Calculated properties

monoclinic MgAg3In in P2_1/c, #14 was studied in r2SCAN meta-GGA, where its In quadrupolar coupling constant CQ (absolute value) equals 109 MHz and its position of the highest-frequency peak in the indium NQR spectrum equals 16.9 MHz. RbSrI3 in Cmcm was studied in r2SCAN meta-GGA, where its mass per unit volume equals 3.99 g/cm³, its energy relative to competing phases equals -7 meV per atom and its cohesive energy equals 3.15 eV/atom. Within HSE06 hybrid DFT, a neutral O vacancy (V_O) in trigonal CoPbO6At in P312, #149 (27 atoms per supercell, pure elements as reference) (remark: doubtful: it includes the strain energy of another functional's geometry) is found to have a ΔEf of 0.9 eV. Within r2SCAN meta-GGA, monoclinic K2Cr2GeS6 in C2/m, #12 is found to have an energy above the convex hull of 44 meV per atom, a cohesive energy of 3.80 eV/atom and a mass per unit volume of 3.08 g/cm³. A S-for-O substitution (S_O) in rutile SnO2 in P4_2/mnm, #136 was studied in r2SCAN with HSE06 band edges (remark: further charges may be stable), where its free-to-bound emission linewidth at 300 K (electron capture in charge state +1) equals 0.53 eV. Within r2SCAN+rVV10, I4_1/amd YSi2(001) deposited on Pna2_1 BiInO3(100) is found to have a d_min (film–substrate) of 1.64 Å and an interfacial dipole shift of 0.01 eV. Within HSE06 hybrid DFT, Ra2OsH6 in Fm-3m is found to have a calculated energy gap of 2.9 eV. Within r2SCAN meta-GGA, orthorhombic RhPt2Zn in Cmmm, #65 is found to have an E_f of -0.3 eV/atom. the CdI2-type VI2(0001) surface in P-3m1, #164 (I-terminated, with V beneath, from the bulk band edges) was studied in r2SCAN+U+rVV10, where its surface ionization potential equals 5.8 eV. PbUO4 in Pbcm was studied in r2SCAN meta-GGA, where its Pb phonon band center equals 65 1/cm, its U phonon band center equals 158 1/cm and its O phonon band center equals 342 1/cm. trigonal CaMg2AsP in P3m1, #156 (300 K) was studied in r2SCAN meta-GGA, where its phononic part of the thermal conductivity for heat flow along the crystallographic a axis equals 6.5 W m⁻¹ K⁻¹, its phonon thermal conductivity along b equals 6.5 W m⁻¹ K⁻¹ and its κ_lat (c axis) equals 4.7 W m⁻¹ K⁻¹. monoclinic La2B3C2 in P2/m, #10 was studied in r2SCAN meta-GGA, where its DOS at the Fermi level equals 0.37 per eV per atom. trigonal In2GaNSb2 in P3m1, #156 was studied in DFT-LDA, where its volume per atom equals 25 Å³/atom. Within HSE06 hybrid DFT, trigonal LiPdRhF6 in P-31c, #163 is found to have a calculated minimum vertical gap between the valence and conduction bands of 3.40 eV. Within HSE06 hybrid DFT, Cd on Ga's site next to a vacancy of Ga in wurtzite GaN in P63mc (remark: Cd_Ga–v_Ga(+2) can rearrange into a lower defect; the host may rearrange around Cd_Ga–v_Ga(+2); Cd_Ga–v_Ga can rearrange into a lower defect) is found to have an E_bind (isolated defects minus complex) for (Cd_Ga-V_Ga)^•• from Cd_Ga^• + V_Ga^• of 2.14 eV. Within DFT (PBEsol), Cs2PoI6 in I4/m (+1.5% biaxial strain in the (001) plane) is found to have a one-third of the trace of the high-frequency dielectric tensor of 5.423, an orientationally averaged refractive index in the long-wavelength limit of 2.329 and a birefringence Δn (ne − no) of 0.015.